## BaU2O7 (I41/amd)
r2SCAN + spin-orbit coupling results
remark: The holes are so heavy that they may hop rather than move in bands, which the calculation assumes
a-axis Seebeck coefficient αa (undoped, T = 900 K): 208 uV/K
Seebeck coefficient Sc of the undoped material at 900 K: 291 uV/K

## Sr2AlTaO6 (P4/mmm, tetragonal)
r2SCAN shifted to the HSE06 gap results
calculated E_onset − Eg: 2.32 eV
direct absorption onset at α = 10 μm⁻¹: 4.96 eV
direct contribution to the absorption coefficient at 589 nm: 0.00 per μm
ideal solar cell efficiency for a 0.5 μm thick absorber with direct absorption only: 0.0 %

## VIr (Cmcm)
r2SCAN+SOC results
ΔEf: -0.59 eV per atom

## GdBiF6 (Amm2, orthorhombic)
DFT-r2SCAN results
number of 5d electrons per gadolinium atom in filled states: 0.9
centre of gravity of the occupied Gd 5d states with respect to the top of the valence band: -3.11 eV
number of 4f electrons per gadolinium atom in filled states: 7.0
centre of gravity of the occupied Gd 4f states with respect to the top of the valence band: -1.72 eV
number of 6s electrons per bismuth atom in filled states: 1.9
centre of gravity of the occupied Bi 6s states with respect to the top of the valence band: -6.82 eV

## La8PdSn2 (C2/m)
DFT-r2SCAN results
principal component of the electric field gradient at the palladium site: -1.61 ×10²¹ V/m²
EFG asymmetry parameter η at the Pd site: 0.50
Pd quadrupolar coupling constant CQ (absolute value): 25.7 MHz
highest pure quadrupole resonance frequency of palladium: 7.37 MHz
principal component of the electric field gradient at the tin site: 6.09 ×10²¹ V/m²
EFG asymmetry parameter η at the Sn site: 0.54

## beta-FeB, (210)-oriented surface
DFT-r2SCAN results
surface formation energy: 2.16 J/m^2

## La2C2Bi (C2/c, monoclinic)
DFT-r2SCAN results
Drude plasma energy ħΩ_p: 2.39 eV
square root of the mean-square Fermi velocity: 3.42 ×10⁵ m/s
ρ0λ product: 31.2 ×10⁻¹⁶ Ω m²
ħω_p,min: 1.97 eV
plasma frequency along the direction where it is highest: 2.62 eV
ρ0λ along the best axis: 24.8 ×10⁻¹⁶ Ω m²

## Hf2Ti4C3P3 (C2/c, monoclinic)
DFT-r2SCAN results
principal component of the electric field gradient at the hafnium site: -8.56 ×10²¹ V/m²
EFG asymmetry parameter η at the Hf site: 0.22
Hf quadrupolar coupling constant CQ (absolute value): 698 MHz
highest pure quadrupole resonance frequency of hafnium: 149 MHz

## Fe3PtNi8 (P2/m)
DFT-HSE06 results
DOS within ~0.4 eV of EF: 0.264 states/eV per atom
spin polarization near the Fermi level: -28.48 %
maximum local spin moment: 3.566 Bohr magnetons

## Hf2SbSe2 (R-3m, rhombohedral)
r2SCAN+rVV10 results
elastic stiffness C11: 115 GPa
elastic stiffness C12: 30.3 GPa
elastic stiffness C13: 20.0 GPa
elastic stiffness C33: 52.6 GPa
elastic stiffness C44: 14.2 GPa
elastic stiffness C14: -6.2 GPa

## TlPb2TaO6 (C2/m)
DFT-r2SCAN results
me*: 0.34 m₀

## Ti3CN2 (Immm)
G0W0 from r2SCAN results
G0W0 electron lifetime at 2 eV: 3.8 fs
electron λ_inel (2 eV, G₀W₀): 1.1 nm
electron λ_inel (5 eV, G₀W₀): 0.5 nm
G0W0 hole lifetime at 2 eV: 11.7 fs
hole λ_inel (2 eV, G₀W₀): 6.4 nm

## C6H6I2N2O (P-1, triclinic)
r2SCAN+rVV10 results
principal component of the electric field gradient at the oxygen site: -14.3 ×10²¹ V/m²
EFG asymmetry parameter η at the O site: 0.33
O quadrupolar coupling constant CQ (absolute value): 8.83 MHz
highest pure quadrupole resonance frequency of oxygen: 2.60 MHz

## AgPdAs2O7 (C2, monoclinic)
DFT-HSE06 results
calculated minimum direct band gap: 1.46 eV

## Mg6SSe2Te3 (Pm, monoclinic), +2.4% biaxial strain in the (100) plane
DFT-PBEsol results
minimum optical phonon frequency ω_min at the Γ point (imaginary modes negative): 36.53 1/cm
average high-frequency dielectric constant: 5.259
long-wavelength refractive index n∞ averaged over polarisation directions: 2.293

## KSb4F13 (I4/m, tetragonal)
r2SCAN + spin-orbit coupling results
magnitude of the valence-band spin splitting: 0.00 meV
coefficient α of the SOC-induced valence-band spin splitting: 0.00 eV Å
magnitude of the conduction-band spin splitting: 0.00 meV
conduction band spin splitting parameter αc: 0.00 eV Å

## CuGaGeS4 (I-4, tetragonal)
DFT-r2SCAN results
remark: signs depend on the cell's orientation
Pockels coefficient r41: -2.59 pm/V
Pockels coefficient r63: -2.59 pm/V
Pockels coefficient r13: -0.59 pm/V
Pockels coefficient r51: -0.43 pm/V

## CrHfO5 (Pnna)
r2SCAN+rVV10 results
calculated density: 5.90 g/cm³
energy relative to competing phases: 27 meV atom⁻¹
cohesive energy Ec: 6.13 eV per atom

## NaLa(SO4)2 (P-1, triclinic)
DFT-r2SCAN results
hole Fröhlich coupling constant: 11.0
average longitudinal optical (LO) phonon energy: 49 meV

## CaMnF6 (R-3, rhombohedral)
DFT-PBEsol results
remark: doubtful: two programs disagree under PBEsol
minimum optical phonon frequency ω_min at the Γ point (imaginary modes negative): 76.16 1/cm

## ordered CuAlTe1.5S0.5 (C2, monoclinic), N_{S} defect
DFT-HSE06 results
(−/0) CTL above the VBM: 0.06 eV
(−/0) CTL below the CBM: 2.00 eV

## eriochalcite (H4CuO2Cl2), at 5 GPa
r2SCAN+rVV10 results
remark: doubtful
me*: 1.92 m₀

## amorphous Al0.9Sc0.1O1.5 on GaN
r2SCAN with hybrid band edges results
remark: a learned potential made the glass
valence band discontinuity (barrier for holes): 1.421 eV

## SrNi2TeO6 (R3, rhombohedral), at 600 K
r2SCAN+U results
phonon thermal conductivity in the a direction inside one 100 nm grain: 1.9 W/m-K
κL along b in a single 100 nm grain: 1.9 W/m-K
lattice thermal conductivity κL of an individual 100 nm crystallite along the c axis: 1.8 W/m-K

## CaTiTeO6 (P-31c, trigonal)
DFT-r2SCAN results
calculated spin-orbit-corrected direct band-gap energy: 3.24 eV

## Cs2PdSe2 (Immm)
DFT-r2SCAN results
length of lattice vector a: 3.861 Å
b: 7.893 Å
unit cell dimension c: 10.72 Å
calculated density: 5.388 g/cm³
average nearest-neighbor distance: 2.976 Å

## BiScO3 (C2/c), (110) surface, ending in half a plane of Sc over O, from the bulk band edges
DFT-r2SCAN results
surface ionization energy: 5.37 eV

## AsP2O7 (P1, triclinic)
DFT-r2SCAN results
E_hull: 3 meV atom⁻¹
cohesive energy Ec: 4.86 eV per atom
calculated density: 3.30 g/cm³

## MgCr2SnO6 (R3, rhombohedral)
r2SCAN+rVV10 results
ΔEf: -2.40 eV per atom

## SiBAs (Imm2, orthorhombic)
DFT-HSE06 results
n-type Fermi surface complexity factor Nv*K* from HSE06: 7.6
HSE06 electron effective mass along the lightest direction: 0.29 m₀
HSE06 conduction-band effective mass in the heavy-mass direction: 0.32 m₀
smallest HSE06 direct gap between the first and second conduction bands near the band edge: 0.11 eV
assured Nv*K* for electrons (HSE06): 2.9
assured DOS mass md* for electrons from HSE06: 0.59 m₀

## C26H18Br2N2Ni (P-1, triclinic)
r2SCAN+rVV10 results
atomic volume: 11.0 A^3/atom

## TiMoGaC (P6_3mc, hexagonal)
DFT-r2SCAN results
mean imaginary part of the interband dielectric function from 800 to 2500 nm: 29